Be4CN (space group No. 166) by HSE06 => calculated band gap 0.18 eV